Computed values

Task: estimate the r2SCAN result for Ca2Y (P-3m1, #164).
Answer: field gradient Vzz (Ca) -0.75 ×10²¹ V/m², field gradient's asymmetry (Ca) 0.00, quadrupole coupling size (Ca) 0.740 MHz, highest NQR line (Ca) 0.158 MHz, field gradient Vzz (Y) 3.31 ×10²¹ V/m² and field gradient's asymmetry (Y) 0.00

Q: What does r2SCAN+rVV10 give for melt-quenched amorphous Ge–As–Sb–S (16 at.% Ge, 6 at.% As, 10 at.% Sb and 68 at.% S) (remark: a learned potential made the glass)?
A: The harmonic heat capacity (500 K) is 0.477 J/(g K) and the harmonic heat capacity (600 K) is 0.483 J/(g K).

Task: estimate the r2SCAN+rVV10 result for BaSr2SnN (P4/mmm).
Answer: absorption of a small sphere in water (400 to 700 nm) 9.7 μm²/μm³ and absorption of a small sphere in water (700 to 1350 nm) 15 μm²/μm³

Task: estimate the r2SCAN result for HoPtSi (Pnma, #62).
Answer: superconducting gap without 4f moments 0.15 meV, gap spread without 4f moments 54 %, London penetration depth without 4f moments 57 nm, coherence length without 4f moments 540 nm, Sommerfeld coefficient with phonon enhancement 4.2 mJ/(K² mol of formula units) and states of both spins at Fermi level 0.39 per eV per atom

Q: What does GW (G0W0@HSE06) give for Bi5CuS8 (C2, #5)?
A: The quasiparticle weight at valence top is 0.74 and the quasiparticle weight at conduction bottom is 0.80.

Task: estimate the r2SCAN+rVV10 and r2SCAN result for CsErSiS4 (P212121, #19).
Answer: electron Frohlich coupling 4.25, electron polaron binding 110 meV, hole Frohlich coupling 4.47, hole polaron binding 116 meV and mean longitudinal polar phonon 25 meV

Q: What does r2SCAN give for TaCu2Zn (P4/mmm, #123)?
A: The states at the Fermi level per eV per atom of its element (Ta 5d) is 1.37, the states at the Fermi level per eV per atom of its element (Cu 3d) is 0.18 and the states at the Fermi level per eV per atom of its element (Zn 3d) is 0.009.

Task: estimate the r2SCAN result for Ti5Mo (P-1).
Answer: mean Bader basin volume (Ti) 15.4 Å³ and mean Bader basin volume (Mo) 24.0 Å³